{"compound": "CoPd3Ni4", "space_group": "P4/mmm", "method": "PBEsol+DMFT", "Sommerfeld constant [mJ/(mol K²)]": 154.48}
{"compound": "LaAg2Zn5", "space_group": "Immm", "method": "r2SCAN", "distance to the convex hull [meV per atom]": 88, "crystal binding energy relative to isolated atoms [eV per atom]": 2.31, "electronic DOS g(E_F) [per eV per atom]": 0.46, "bare linear specific-heat coefficient γ_b [mJ/(mol K²)]": 8.56, "crystallographic density D_x [g/cm³]": 7.53}
{"compound": "CaNiIn", "space_group": "C2/m", "method": "r2SCAN", "distance to the convex hull [meV per atom]": 22, "crystal binding energy relative to isolated atoms [eV per atom]": 3.41, "electronic DOS g(E_F) [per eV per atom]": 0.48, "bare linear specific-heat coefficient γ_b [mJ/(mol K²)]": 3.39, "crystallographic density D_x [g/cm³]": 5.41}
{"compound": "BaAg2RhCl8", "space_group": "P-1", "method": "r²SCAN+rVV10", "distance to the convex hull [meV per atom]": 62, "crystal binding energy relative to isolated atoms [eV per atom]": 3.35, "electronic DOS g(E_F) [per eV per atom]": 0.36, "bare linear specific-heat coefficient γ_b [mJ/(mol K²)]": 10.2, "crystallographic density D_x [g/cm³]": 4.22}
{"compound": "Pd3In7", "space_group": "Im-3m", "method": "r2SCAN", "C_V at 50 K [J/(mol K)]": 125, "C_V at 100 K [J/(mol K)]": 202, "C_V at 200 K [J/(mol K)]": 236, "C_V at 298 K [J/(mol K)]": 243, "C_V at 600 K [J/(mol K)]": 248, "C_V at 1000 K [J/(mol K)]": 249}
{"compound": "Ti2FeIr9", "space_group": "P4/mmm", "method": "r2SCAN", "distance to the convex hull [meV per atom]": 11, "crystal binding energy relative to isolated atoms [eV per atom]": 7.06, "electronic DOS g(E_F) [per eV per atom]": 0.72, "bare linear specific-heat coefficient γ_b [mJ/(mol K²)]": 20.4, "crystallographic density D_x [g/cm³]": 18.44, "E_form (SOC) [eV per atom]": -0.547}
{"compound": "B2 RbI", "method": "r²SCAN+rVV10, harmonic, at constant volume", "r2SCAN harmonic phonon heat capacity at 298 K [J/(mol K)]": 49.6, "expt.": "RbI (Fm-3m): heat capacity = 53.18 J/(mol K) (298 K)"}
{"compound": "Ba5Zn3", "space_group": "P4/mmm", "method": "r²SCAN+rVV10", "distance to the convex hull [meV per atom]": 11, "crystal binding energy relative to isolated atoms [eV per atom]": 2.17, "electronic DOS g(E_F) [per eV per atom]": 1.03, "bare linear specific-heat coefficient γ_b [mJ/(mol K²)]": 19.52, "crystallographic density D_x [g/cm³]": 4.58}
{"compound": "Mg4NiCu", "space_group": "P4/mcc", "method": "r2SCAN", "distance to the convex hull [meV per atom]": 11, "crystal binding energy relative to isolated atoms [eV per atom]": 2.67, "electronic DOS g(E_F) [per eV per atom]": 0.41, "bare linear specific-heat coefficient γ_b [mJ/(mol K²)]": 5.76, "crystallographic density D_x [g/cm³]": 3.50}
{"compound": "La11Ni4Ge6", "space_group": "C2/m", "method": "r2SCAN", "distance to the convex hull [meV per atom]": 0.0, "crystal binding energy relative to isolated atoms [eV per atom]": 4.80, "electronic DOS g(E_F) [per eV per atom]": 0.52, "bare linear specific-heat coefficient γ_b [mJ/(mol K²)]": 25.6, "crystallographic density D_x [g/cm³]": 6.58}
{"compound": "CaYMg4", "space_group": "F-43m", "method": "r2SCAN", "distance to the convex hull [meV per atom]": 14, "crystal binding energy relative to isolated atoms [eV per atom]": 2.28, "electronic DOS g(E_F) [per eV per atom]": 0.62, "bare linear specific-heat coefficient γ_b [mJ/(mol K²)]": 8.82, "crystallographic density D_x [g/cm³]": 2.32}
{"compound": "Ti6O", "space_group": "P-31m", "method": "PBEsol+DMFT", "Sommerfeld constant [mJ/(mol K²)]": 13.524}